Simulation summary

Calculations on EuZnCl$_{4}$ in I4$_{1}$/a with r2SCAN+rVV10 yield a unit cell volume (Z = 4) of 586.3 Å³ and a volume per atom of 24.43 Å³.

With r2SCAN+rVV10, we obtain for Y$_{6}$Pt$_{2}$Te$_{3}$Se in C2/m a unit cell volume (24 atoms) of 646.3 Å³.